When Al2SrSb2O7 (space group R32) is calculated with r2SCAN meta-GGA, the mean atomic volume is 16 Å³/atom. We ran PET-MAD-S 1.6 (machine-learned potential) on InPS2Se2 (space group P1) and found that its lowest Γ-point phonon frequency excluding acoustic modes (imaginary reported as negative) is 62.33 cm^-1. We ran r²SCAN+U on WTi2O6 (space group C2/m) and found that its d_NN(Ti–O) is 1.93 Å and its d_NN(W–O) is 2.03 Å. When LaCuBN (space group P4/nmm) is calculated with r2SCAN meta-GGA, the average QTAIM atomic volume of La is 19.1 Å^3, the average QTAIM atomic volume of Cu is 13.0 Å^3, the average QTAIM atomic volume of B is 7.9 Å^3 and the average QTAIM atomic volume of N is 14.5 Å^3. When Si migration by the vacancy mechanism in AlAs (space group F-43m) (zinc-blende, on Al's site, paired with a vacancy of Al, charge -2) is calculated with r2SCAN meta-GGA, the 3D migration barrier is 2.36 eV and the highest saddle-point energy for solute jumps is 2.36 eV. When cubic InAs(100)/orthorhombic YCuS2(100) is calculated with r²SCAN+rVV10, the interfacial work of separation is 0.904 J/m², the shortest nearest-neighbour distance across the interface is 2.71 Å and the dipole potential step across the interface is 0.741 eV. When the Ru3PaB (221) surface (space group Pm-3m) is calculated with r2SCAN meta-GGA, the surface formation energy is 2.7 J/m². When PtCu3 (space group Pm-3m) is calculated with rVV10, the DOS within ~0.2 eV of E_F is 0.470 states/eV per atom.